[r2SCAN+rVV10] ordered HgI0.5Br1.5 (Pmm2): Hg–Br nearest-neighbor distance = 2.64 Å, Hg–I nearest-neighbor distance = 2.79 Å
[r2SCAN] Rb2PrNpO6 (Fm-3m): Np–O nearest-neighbor distance = 2.02 Å, Pr–O nearest-neighbor distance = 2.39 Å, Rb–O nearest-neighbor distance = 3.12 Å
[r2SCAN] Mg3Pd (Pmmn): shortest Mg–Mg distance = 2.85 Å, Mg–Pd nearest-neighbor distance = 2.86 Å
[r2SCAN+rVV10] Cs2LiCmCl6 (Fm-3m): Li–Cl nearest-neighbor distance = 2.56 Å, shortest Cm–Cl bond length = 2.69 Å, Cs–Cl nearest-neighbor distance = 3.71 Å
[r2SCAN] MgIn2HfO6 (R3): Hf–O nearest-neighbor distance = 2.04 Å, Mg–O nearest-neighbor distance = 2.07 Å, In–O nearest-neighbor distance = 2.11 Å
[r2SCAN] MoCr5 (Cmmm): shortest Cr–Cr distance = 2.56 Å, Mo–Cr nearest-neighbor distance = 2.59 Å
[r2SCAN] ZnGaAl2 (P4/mmm): Zn–Al nearest-neighbor distance = 2.76 Å, Ga–Al nearest-neighbor distance = 2.85 Å
[r2SCAN+U] TlBa2YCu2O7 (P4/mmm): Cu–O nearest-neighbor distance = 1.93 Å, Tl–O nearest-neighbor distance = 2.07 Å, Y–O nearest-neighbor distance = 2.40 Å, Ba–O nearest-neighbor distance = 2.60 Å
[r2SCAN] Ba2Zn4In3Ga (P-4m2): Zn–Ga nearest-neighbor distance = 2.75 Å, Zn–In nearest-neighbor distance = 2.75 Å, Ba–Zn nearest-neighbor distance = 3.56 Å
[r2SCAN] Y3Mg4Pt4 (Immm): Mg–Pt nearest-neighbor distance = 2.65 Å, Y–Pt nearest-neighbor distance = 2.94 Å
[r2SCAN+rVV10] BiCuP2Se6 (R-3): P–Se nearest-neighbor distance = 2.18 Å, Cu–Se nearest-neighbor distance = 2.35 Å, Bi–Se nearest-neighbor distance = 2.90 Å
[r2SCAN] K2MgNpO6 (Fm-3m): Np–O nearest-neighbor distance = 1.99 Å, Mg–O nearest-neighbor distance = 2.10 Å, K–O nearest-neighbor distance = 2.89 Å